- EuCd in R-3m: DFT (LDA) (remark: another spin order may be lower) net magnetic moment 7.27 μB per formula unit
- CrZrN2 in No. 123: DFT (PBEsol) (remark: another spin order may be lower) magnetic moment 2.84 μB/formula unit
- paradamite (Zn2AsO5H): DFT (r2SCAN) magnetic moment 0.00 μB per formula unit
- Ba2TlSbO6 in No. 225: DFT (r2SCAN) magnetic moment 0.00 μB/formula unit
- Cu5Mn in No. 65: DFT (r2SCAN) magnetic moment 4.13 μB/formula unit
- Na6Au2Zn in C2/m: DFT (r2SCAN) magnetic moment 0.00 μB/formula unit
- Sr4As2O in No. 139: r2SCAN+rVV10 total magnetic moment 0.00 μB/formula unit
- AlCoAg14 in Cmmm: DFT (PBEsol) (remark: another spin order may be lower) magnetic moment per formula unit 1.81 μB